Calculations on ZnLuAlSeTe3 [P1] with SevenNet-l3i5 (machine-learned potential) yield a cell volume V (Z = 1) of 231.7 Å³. With r²SCAN+rVV10, we obtain for CdBr2 [P-3m1] a cell volume V of 86.16 Å³ and a number of formula units Z of 1. Calculations on AgGe₂Te₄ [P-42m, No. 111] with r²SCAN+rVV10 yield a cell volume V of 220.7 Å³, a number of atoms in the cell of 7 and a volume per atom of 31.53 Å³. With r²SCAN, we obtain for Ti5Co8Ir2In5 [I4/m] a cell volume V (Z = 2) of 578.4 Å³. Calculations on RbMg₄Bi₃ [P4/mmm, No. 123] with GGA-PBEsol (remark: doubtful: two programs disagree under PBEsol) yield a cell volume V of 256.5 Å³ and a number of atoms in the cell of 8. Calculations on BaZr₂Al₂O [P4/mmm, No. 123] with r²SCAN yield a cell volume V (Z = 1) of 134.0 Å³. Calculations on Sr2AuSb [Fm-3m] with r²SCAN+D3(BJ) yield a cell volume V (16 atoms) of 479.7 Å³. Calculations on C₂₄H₁₂ (coronene) [P2₁/c, No. 14] with r²SCAN+rVV10 yield a cell volume V of 676.8 Å³ and a number of formula units Z of 2.